Calculated properties

Crystal	Symmetry	Method	Cv (T = 50 K) [J/(mol K)]	Cv (T = 100 K) [J/(mol K)]	Cv (T = 200 K) [J/(mol K)]	Cv (T = 298 K) [J/(mol K)]	Cv (T = 600 K) [J/(mol K)]	Cv (T = 1000 K) [J/(mol K)]
tetragonal indium monobismuthide (InBi)	P4/nmm	r2SCAN+rVV10	34.2	44.8	48.4	49.2	49.8	49.8
ZnSb2O4	P42/mbc	r²SCAN	35.0	72.8	117.6	140.7	164.5	170.8